Q: What does PBEsol+SOC give for C₄H₁₂Br₄FeP (No. 216) (-1% (001) biaxial strain)?
A: The maximum spin magnetic moment on a single atom is 3.652 μB and the largest single-atom μ_orb (magnitude) is 0.067 μB.

Task: estimate the LDA+SOC result for La₂CrCu₃P₄ (No. 115) (lattice fixed to that of La₂CrIr₃P₄).
Answer: maximum spin magnetic moment on a single atom 3.051 μB and largest single-atom μ_orb (magnitude) 0.011 μB

Task: estimate the rev-vdW-DF2 result for CuF₃ (No. 12).
Answer: maximum spin magnetic moment on a single atom 1.029 μB and median of the optical transition energies 2.712 eV

Q: What does HSE06 give for VSb₄ (No. 15) (remark: doubtful: it relaxed to a cell whose proportions differ from the given one's by over 8%)?
A: The maximum spin magnetic moment on a single atom is 2.670 μB.

Task: estimate the HSE06 result for LaCu₂O₄ (No. 88).
Answer: maximum spin magnetic moment on a single atom 0.459 μB